First-principles data

LiGdO2 (Pnma, #62)
functional: DFT-r2SCAN
magnetic moment: 0.00 μB/formula unit

Pt3PdCo4 (P4mm)
functional: DFT-HSE06
remark: another spin order may be lower
magnetic moment: 9.74 μB/formula unit

CuMn2Te2 (P4mm)
functional: DFT-r2SCAN
magnetic moment: 0.00 μB/formula unit

RbSr3Cu11FeO16 (Cm, #8)
functional: DFT-HSE06
magnetic moment: 6.00 μB/formula unit

Ca8Cr3RhV4O24 (P-1, #2)
functional: r2SCAN+U
magnetic moment: 0.00 μB/formula unit

cubic perovskite SrRuO3
functional: DFT-PBE
remark: doubtful
magnetic moment: 2.20 μB/formula unit

Hg8P2Se7 (P2221, #17)
functional: DFT-r2SCAN
magnetic moment: 0.00 μB/formula unit

Gd2BiI2 (P-3m1, #164)
functional: r2SCAN+rVV10
magnetic moment: 0.00 μB/formula unit

PdSeO4 (C2/c)
functional: DFT-r2SCAN
magnetic moment: 0.00 μB/formula unit

Tl4V2O7 (P63mc, #186)
functional: r2SCAN+rVV10
magnetic moment: 0.00 μB/formula unit

NbBe12 (I4/mmm, #139)
functional: DFT-r2SCAN
magnetic moment: 0.00 μB/formula unit

NiBe4Zn (F-43m, #216)
functional: DFT-r2SCAN
magnetic moment: 0.00 μB/formula unit